Computed values

optB86b-vdW predicts that RhCu2Al4 [Cmmm] (+1% biaxial strain in the (001) plane) has a density of states within about 0.2 eV of the Fermi energy of 0.243 states/eV per atom.

rVV10 gives a sheet of TiTe2 [P6_3mc, no. 186] (layer count 1) a density of states within about 0.2 eV of the Fermi energy of 0.506 states/eV per atom.

rVV10 predicts that a sheet of MnSeTe (two layers, turned 180°, Se over Se) has a density of states within about 0.2 eV of the Fermi energy of 0.532 states/eV per atom, a DOS spin polarization near E_F of 3.01 %, a maximum spin magnetic moment on a single atom of 3.011 μ_B and a bilayer binding energy of 0.427 J m-2.

TM gives beta-MnB (-2% isotropic strain within the (100) plane) a density of states within about 0.2 eV of the Fermi energy of 0.464 states/eV per atom, a DOS spin polarization near E_F of 32.79 % and a maximum spin magnetic moment on a single atom of 1.980 μ_B.

r2SCAN meta-GGA predicts that Hf2InN [P6_3/mmc, no. 194] (+3% isotropic strain within the (11-20) plane) has a density of states within about 0.2 eV of the Fermi energy of 0.361 states/eV per atom, an energy relative to the unstrained structure of 28.42 meV atom⁻¹ and a direction-averaged in-plane stress σ_ip (positive for tension) of 8.539 GPa.

GGA-PBEsol gives HfNi2Ru4Zn [Amm2, no. 38] (-1.5% isotropic strain within the (001) plane) a density of states within about 0.2 eV of the Fermi energy of 0.908 states/eV per atom, an energy relative to the unstrained structure of 6.621 meV atom⁻¹ and a direction-averaged in-plane stress σ_ip (positive for tension) of -5.371 GPa.

HSE12s predicts that the (110) surface of Hf3Zr2CN4 [I4/mmm] (6.8 Å film) (remark: doubtful) has a density of states within about 0.2 eV of the Fermi energy of 0.199 states/eV per atom.

GGA-PBEsol predicts that Ti2WNi [P4/mmm, no. 123] has a density of states within about 0.2 eV of the Fermi energy of 0.918 states/eV per atom, a Fermi velocity averaged over the Fermi surface of 3.281 10⁵ m/s, a G_VRH of 61.59 GPa, a Hill Young's modulus E_H of 166.3 GPa, a single-crystal elastic constant C11 of 259.3 GPa and a single-crystal elastic constant C12 of 179.6 GPa.